Simulation summary

Compound & Symmetry & Functional & Result \\
\hline
tetragonal SnHfPb₂O₆ & I4mm, #107 & DFT-r2SCAN & volume of the conventional unit cell 278.5 Å³; number of atoms in the cell 20 \\
Ba2PtPdSi4 & Amm2 & MACE-MPA-0 (machine-learned potential) & cell volume V (Z = 2) 361.8 Å³; volume per atom 22.61 Å³ \\